Compound & Symmetry & Method & Result \\
\hline
monoclinic NaNi₂AlO₆ & C2/m & r²SCAN & unit-cell volume (Z = 2) 225.6 Å³ \\
rhombohedral ZnSiN₂ & R3m & PET-MAD-S 1.6 (machine-learned potential) & unit-cell volume (hexagonal axes, 12 atoms) 125.2 Å³; volume per atom 10.44 Å³ \\
MnCo3PtNi3 & P-4m2 & PBEsol & unit-cell volume 89.90 Å³; number of atoms in the cell 8 \\
MgZn2O3 & F222 & SevenNet-0 (machine-learned potential) & unit-cell volume 297.2 Å³; number of formula units Z 4 \\